1. YRh2Sn (I4/mmm, tetragonal): r2SCAN unscreened plasma energy of the conduction electrons 4.59 eV, minimum unscreened plasma energy over polarizations 2.59 eV, position of the lowest plasmon resonance 13.84 eV, localized surface plasmon resonance quality factor −ε1/ε2 at 633 nm 0.05, solar absorptance αs (opaque) 45 %, VLT (10 nm film) 30 %
2. LaNb2N4 (Cmcm, orthorhombic): r2SCAN unscreened plasma energy of the conduction electrons 2.67 eV, minimum unscreened plasma energy over polarizations 1.21 eV, position of the lowest plasmon resonance 13.65 eV, interband transition threshold 0.44 eV, solar absorptance αs (opaque) 62 %, VLT (10 nm film) 39 %
3. TaZnGa (Amm2, orthorhombic): r2SCAN unscreened plasma energy of the conduction electrons 2.91 eV, minimum unscreened plasma energy over polarizations 2.64 eV, position of the lowest plasmon resonance 17.03 eV, solar absorptance αs (opaque) 45 %, VLT (10 nm film) 20 %, bandwidth of hyperbolic dispersion 0.00 eV
4. Ca2Pt4Ge3Sb (P-4m2, tetragonal): r2SCAN unscreened plasma energy of the conduction electrons 4.61 eV, minimum unscreened plasma energy over polarizations 2.28 eV, position of the lowest plasmon resonance 14.63 eV, localized surface plasmon resonance quality factor −ε1/ε2 at 633 nm 0.69, solar absorptance αs (opaque) 37 %, VLT (10 nm film) 37 %
5. LaRh2Bi (R-3m, rhombohedral): r2SCAN unscreened plasma energy of the conduction electrons 4.96 eV, minimum unscreened plasma energy over polarizations 3.07 eV, position of the lowest plasmon resonance 11.31 eV, solar absorptance αs (opaque) 46 %, VLT (10 nm film) 29 %, bandwidth of hyperbolic dispersion 0.00 eV
6. Sr2BiSb2 (Immm): r2SCAN+rVV10 unscreened plasma energy of the conduction electrons 4.36 eV, minimum unscreened plasma energy over polarizations 1.14 eV, position of the lowest plasmon resonance 11.47 eV, solar absorptance αs (opaque) 53 %, bandwidth of hyperbolic dispersion 0.51 eV
7. Ba3IrZn (P21/m, monoclinic): r2SCAN+rVV10 unscreened plasma energy of the conduction electrons 2.01 eV, minimum unscreened plasma energy over polarizations 1.81 eV, position of the lowest plasmon resonance 6.92 eV, solar absorptance αs (opaque) 51 %, VLT (10 nm film) 36 %, bandwidth of hyperbolic dispersion 0.00 eV
8. Ti2Au8Al (Immm, orthorhombic): r2SCAN unscreened plasma energy of the conduction electrons 3.56 eV, minimum unscreened plasma energy over polarizations 2.23 eV, position of the lowest plasmon resonance 11.19 eV, solar absorptance αs (opaque) 42 %, VLT (10 nm film) 23 %, bandwidth of hyperbolic dispersion 0.00 eV
9. CaLa2Ir2 (P4/mbm): r2SCAN unscreened plasma energy of the conduction electrons 1.94 eV, minimum unscreened plasma energy over polarizations 1.85 eV, position of the lowest plasmon resonance 10.74 eV, solar absorptance αs (opaque) 43 %, VLT (10 nm film) 21 %, bandwidth of hyperbolic dispersion 0.00 eV
10. LaCu5 (F-43m, cubic): r2SCAN unscreened plasma energy of the conduction electrons 3.67 eV, position of the lowest plasmon resonance 11.04 eV, localized surface plasmon resonance quality factor −ε1/ε2 at 633 nm 0.03, solar absorptance αs (opaque) 40 %, VLT (10 nm film) 24 %, absorptive part ε2 of the interband dielectric function averaged from 800 to 2500 nm 34
11. LaIrPtGa5 (Imm2, orthorhombic): r2SCAN unscreened plasma energy of the conduction electrons 4.69 eV, minimum unscreened plasma energy over polarizations 3.79 eV, position of the lowest plasmon resonance 14.14 eV, localized surface plasmon resonance quality factor −ε1/ε2 at 633 nm 0.10, solar absorptance αs (opaque) 41 %, VLT (10 nm film) 24 %
12. Ca2InSbP (P21/m, monoclinic): r2SCAN+rVV10 unscreened plasma energy of the conduction electrons 4.06 eV, minimum unscreened plasma energy over polarizations 0.73 eV, position of the lowest plasmon resonance 13.42 eV, solar absorptance αs (opaque) 49 %, bandwidth of hyperbolic dispersion 0.31 eV
13. Ni3AuAs8 (R-3, rhombohedral): r2SCAN unscreened plasma energy of the conduction electrons 3.25 eV, position of the lowest plasmon resonance 19.93 eV, solar absorptance αs (opaque) 41 %, VLT (10 nm film) 11 %, bandwidth of hyperbolic dispersion 0.00 eV, absorptive part ε2 of the interband dielectric function averaged from 800 to 2500 nm 27
14. La8Al (I4/mmm, tetragonal): r2SCAN unscreened plasma energy of the conduction electrons 3.38 eV, minimum unscreened plasma energy over polarizations 3.08 eV, position of the lowest plasmon resonance 9.71 eV, localized surface plasmon resonance quality factor −ε1/ε2 at 633 nm 0.73, solar absorptance αs (opaque) 26 %, VLT (10 nm film) 19 %
15. Y2Au4ZnIn (P4/mmm, tetragonal): r2SCAN unscreened plasma energy of the conduction electrons 6.16 eV, minimum unscreened plasma energy over polarizations 6.08 eV, position of the lowest plasmon resonance 12.27 eV, localized surface plasmon resonance quality factor −ε1/ε2 at 633 nm 1.5, solar absorptance αs (opaque) 26 %, VLT (10 nm film) 41 %
16. Sc4SnSbN2 (P-6m2, hexagonal): r2SCAN unscreened plasma energy of the conduction electrons 4.24 eV, minimum unscreened plasma energy over polarizations 2.11 eV, position of the lowest plasmon resonance 13.88 eV, localized surface plasmon resonance quality factor −ε1/ε2 at 633 nm 0.23, solar absorptance αs (opaque) 42 %
17. YScZr2As4 (P2/m, monoclinic): r2SCAN unscreened plasma energy of the conduction electrons 4.61 eV, minimum unscreened plasma energy over polarizations 4.30 eV, position of the lowest plasmon resonance 17.53 eV, solar absorptance αs (opaque) 55 %, VLT (10 nm film) 39 %, bandwidth of hyperbolic dispersion 0.00 eV
18. AgCu2SiSe4 (I-42m, tetragonal): r2SCAN unscreened plasma energy of the conduction electrons 2.37 eV, minimum unscreened plasma energy over polarizations 2.21 eV, position of the lowest plasmon resonance 16.03 eV, solar absorptance αs (opaque) 72 %, VLT (10 nm film) 88 %, bandwidth of hyperbolic dispersion 0.00 eV
19. La2C2Bi (C2/c, monoclinic): r2SCAN unscreened plasma energy of the conduction electrons 2.42 eV, minimum unscreened plasma energy over polarizations 1.98 eV, position of the lowest plasmon resonance 9.98 eV, solar absorptance αs (opaque) 62 %, VLT (10 nm film) 39 %, bandwidth of hyperbolic dispersion 0.02 eV
20. Ti5SiSb2 (I4/mcm, tetragonal): r2SCAN unscreened plasma energy of the conduction electrons 2.50 eV, minimum unscreened plasma energy over polarizations 1.94 eV, position of the lowest plasmon resonance 18.27 eV, solar absorptance αs (opaque) 47 %, VLT (10 nm film) 31 %, bandwidth of hyperbolic dispersion 0.00 eV
21. RbCdIn6 (P4/mmm, tetragonal): r2SCAN unscreened plasma energy of the conduction electrons 3.90 eV, minimum unscreened plasma energy over polarizations 2.42 eV, position of the lowest plasmon resonance 10.11 eV, localized surface plasmon resonance quality factor −ε1/ε2 at 633 nm 0.38, solar absorptance αs (opaque) 31 %, VLT (10 nm film) 23 %
22. La4CoIr (Cmmm, orthorhombic): r2SCAN unscreened plasma energy of the conduction electrons 2.79 eV, minimum unscreened plasma energy over polarizations 2.54 eV, position of the lowest plasmon resonance 11.20 eV, localized surface plasmon resonance quality factor −ε1/ε2 at 633 nm 0.36, solar absorptance αs (opaque) 44 %, VLT (10 nm film) 30 %
23. NbW6Mo (P4/mmm, tetragonal): r2SCAN unscreened plasma energy of the conduction electrons 6.48 eV, minimum unscreened plasma energy over polarizations 6.40 eV, position of the lowest plasmon resonance 15.47 eV, solar absorptance αs (opaque) 37 %, VLT (10 nm film) 18 %, bandwidth of hyperbolic dispersion 0.00 eV
24. Ru2CuZn (P4mm, tetragonal): r2SCAN unscreened plasma energy of the conduction electrons 4.83 eV, minimum unscreened plasma energy over polarizations 3.05 eV, position of the lowest plasmon resonance 12.83 eV, solar absorptance αs (opaque) 35 %, VLT (10 nm film) 10 %, bandwidth of hyperbolic dispersion 0.00 eV
25. Ca8As5P (I-4): r2SCAN+rVV10 unscreened plasma energy of the conduction electrons 1.91 eV, position of the lowest plasmon resonance 14.29 eV, solar absorptance αs (opaque) 69 %, VLT (10 nm film) 85 %, bandwidth of hyperbolic dispersion 0.00 eV, absorptive part ε2 of the interband dielectric function averaged from 800 to 2500 nm 10
26. Sc5Se8 (C2/m, monoclinic): r2SCAN+rVV10 unscreened plasma energy of the conduction electrons 2.05 eV, minimum unscreened plasma energy over polarizations 1.64 eV, position of the lowest plasmon resonance 1.01 eV, spectral width of the transmission window above the plasmon 0.00 eV, solar absorptance αs (opaque) 73 %, VLT (10 nm film) 65 %
27. V6RhAs (Pm-3, cubic): r2SCAN unscreened plasma energy of the conduction electrons 2.62 eV, position of the lowest plasmon resonance 18.59 eV, localized surface plasmon resonance quality factor −ε1/ε2 at 633 nm 0.38, solar absorptance αs (opaque) 33 %, VLT (10 nm film) 13 %, absorptive part ε2 of the interband dielectric function averaged from 800 to 2500 nm 60
28. NiAgSn6 (R-3, rhombohedral): r2SCAN unscreened plasma energy of the conduction electrons 5.49 eV, minimum unscreened plasma energy over polarizations 5.21 eV, position of the lowest plasmon resonance 13.03 eV, localized surface plasmon resonance quality factor −ε1/ε2 at 633 nm 0.98, solar absorptance αs (opaque) 21 %, VLT (10 nm film) 13 %
29. Ti3PtN (I4/mcm, tetragonal): r2SCAN unscreened plasma energy of the conduction electrons 2.54 eV, minimum unscreened plasma energy over polarizations 1.84 eV, position of the lowest plasmon resonance 11.78 eV, solar absorptance αs (opaque) 46 %, VLT (10 nm film) 27 %, bandwidth of hyperbolic dispersion 0.00 eV
30. Fe2Pt (P63/mmc, hexagonal): r2SCAN unscreened plasma energy of the conduction electrons 4.65 eV, position of the lowest plasmon resonance 19.81 eV, solar absorptance αs (opaque) 40 %, VLT (10 nm film) 17 %, bandwidth of hyperbolic dispersion 0.00 eV, absorptive part ε2 of the interband dielectric function averaged from 800 to 2500 nm 30
31. LaRh2GeBi (P4/nmm, tetragonal): r2SCAN unscreened plasma energy of the conduction electrons 3.54 eV, minimum unscreened plasma energy over polarizations 1.82 eV, position of the lowest plasmon resonance 11.60 eV, solar absorptance αs (opaque) 46 %, VLT (10 nm film) 34 %, bandwidth of hyperbolic dispersion 0.00 eV
32. MgZn3Al (P21/m, monoclinic): r2SCAN unscreened plasma energy of the conduction electrons 6.47 eV, minimum unscreened plasma energy over polarizations 6.03 eV, position of the lowest plasmon resonance 12.98 eV, localized surface plasmon resonance quality factor −ε1/ε2 at 633 nm 0.64, solar absorptance αs (opaque) 22 %, VLT (10 nm film) 8 %